First-principles data

Within r2SCAN, Ge3Sb3Y10 (P-62m) is found to have a resistivity times mean free path along worst axis of 33.0 ×10⁻¹⁶ Ω m².

La4Sb2Te (I-42d) was studied in r2SCAN+rVV10, where its resistivity times mean free path along worst axis equals 32.1 ×10⁻¹⁶ Ω m².

Within r2SCAN, Ru5Ir3 (Cmmm) is found to have a resistivity times mean free path along worst axis of 4.51 ×10⁻¹⁶ Ω m².

Au4CuYZn2 (R-3m) was studied in r2SCAN, where its resistivity times mean free path along worst axis equals 20.9 ×10⁻¹⁶ Ω m².

Within r2SCAN, Bi2Pd5Pt (Pbam) is found to have a resistivity times mean free path along worst axis of 14.8 ×10⁻¹⁶ Ω m².

Within r2SCAN, Sr2Cu3Sn5 (Ibam) is found to have a resistivity times mean free path along worst axis of 35.8 ×10⁻¹⁶ Ω m².

AuMn2 (I4/mmm) was studied in r2SCAN, where its resistivity times mean free path along worst axis equals 70.0 ×10⁻¹⁶ Ω m².

Within r2SCAN, Pd5Ge3 (C2/c) is found to have a resistivity times mean free path along worst axis of 25.3 ×10⁻¹⁶ Ω m².

Ca2AgGa12 (P4/nbm) was studied in r2SCAN, where its resistivity times mean free path along worst axis equals 78.1 ×10⁻¹⁶ Ω m².

Hf2ZnZr3 (P4/mmm) was studied in r2SCAN, where its resistivity times mean free path along worst axis equals 16.8 ×10⁻¹⁶ Ω m².

Al3Cu2FeScZr2 (Amm2) was studied in r2SCAN, where its resistivity times mean free path along worst axis equals 54.0 ×10⁻¹⁶ Ω m².

Co2CuSc3 (P4/mmm) was studied in r2SCAN, where its resistivity times mean free path along worst axis equals 14.1 ×10⁻¹⁶ Ω m² and its spin polarisation of current equals 60 %.

Within r2SCAN, Ga2NiPt8 (C2/m) is found to have a resistivity times mean free path along worst axis of 18.6 ×10⁻¹⁶ Ω m² and a spin polarisation of current of 13 %.

Within r2SCAN, ordered Zr2Ga0.5Al0.5 (P4/mcc) is found to have a resistivity times mean free path along worst axis of 17.5 ×10⁻¹⁶ Ω m².

Within r2SCAN, Li3Pa3Se8V (R-3m) is found to have a resistivity times mean free path along worst axis of 121 ×10⁻¹⁶ Ω m² and a spin polarisation of current of 100 %.

Ir3Ni (Pmmm) was studied in r2SCAN, where its resistivity times mean free path along worst axis equals 9.26 ×10⁻¹⁶ Ω m².